- Zn₅CdO₆ (space group P3m1): SevenNet-0 (machine-learned potential) volume of the unit cell 157.3 Å³, number of formula units Z 1, volume per atom 13.11 Å³